According to r2SCAN+U, FeGeMoO$_{6}$ (P4$_{2}$nm) has a maximum integrated spin magnetization within an atomic sphere of 3.99 μ_B and an altermagnetic stabilisation energy, min E$_{other}$ − min E$_{AM}$ of -25 meV per magnetic atom.

At the r2SCAN+U level, UNaCl$_{5}$ (C2/c) shows a maximum integrated spin magnetization within an atomic sphere of 1.87 μ_B, an average spin splitting in the highest 1 eV of occupied states of 0.006 eV, an average spin splitting in the lowest 1 eV of unoccupied states of 0.007 eV and an altermagnetic stabilisation energy, min E$_{other}$ − min E$_{AM}$ of 0.0 meV per magnetic atom.

At the r²SCAN level, Fe3IrSi4 (R3) shows a maximum integrated spin magnetization within an atomic sphere of 1.62 μ_B.

According to r2SCAN+U, CoF$_{3}$ (C222) has a maximum integrated spin magnetization within an atomic sphere of 3.10 μ_B and an altermagnetic stabilisation energy, min E$_{other}$ − min E$_{AM}$ of -99 meV per magnetic atom. In experiments on CoF3 (R-3c), the ordered moment is 4.4 μB (for Co, 4.2 K).

At the r²SCAN level, Au$_{2}$NiY$_{8}$ (C2/m) shows a maximum integrated spin magnetization within an atomic sphere of 0.55 μ_B.

According to r²SCAN, AlCr$_{2}$W (Imm2) has a maximum integrated spin magnetization within an atomic sphere of 2.08 μ_B.

At the r²SCAN level, CuAlTeO6 (P42nm) shows a maximum integrated spin magnetization within an atomic sphere of 1.05 μ_B and an altermagnetic stabilisation energy, min E$_{other}$ − min E$_{AM}$ of -64 meV per magnetic atom.

At the r2SCAN+U+rVV10 level, Al$_{2}$NiBr$_{8}$ (C2/c) shows a maximum integrated spin magnetization within an atomic sphere of 1.64 μ_B.